[r²SCAN] Mg3RhAu2Ga3 (P-62m): resistivity times mean free path along worst axis = 17.4 ×10⁻¹⁶ Ω m²
[r2SCAN+U] CdNiRhF6 (P-31c): effective density of valence states at 300 K = 2.8e+20 per cm³, distance to the next valence band of its spin = 0.00 eV, distance to the valence top of the other spin = 0.56 eV
[r²SCAN] IrAlSi6 (R-3m): density = 4.33 g/cm³, cohesive energy = 5.06 eV/atom, states at Fermi level = 0.14 per eV per atom
[r²SCAN] Hf6CrSb2 (P-62m): magnetisation = 0.16 T, spin polarisation at Fermi level = 21 %
[vdW-DF3-opt1] graphite (carbon) (P63/mmc), +2% [1-100] uniaxial strain, lateral dimensions fixed (remark: doubtful; without LO-TO splitting): top optical phonon = 1544 cm-1; vs measured: unstrained C (hexagonal graphite, P63/mmc): highest zone-centre phonon 1588 cm⁻¹ (298 K, E1u mode, infrared-active, infrared reflectance)
[r²SCAN] Ca2CuGe2As (R3m): volume = 21.8 Å³/atom
[PBEsol] Sc3GaN4 (I4/mmm): lowest optical phonon at the zone centre (negative if imaginary) = 102.3 cm⁻¹
[r²SCAN] zinc-blende CdS (F-43m): static permittivity = 9.1; vs measured: CdS (P63mc): static permittivity 9.5 (single crystal, surface-wave substrate)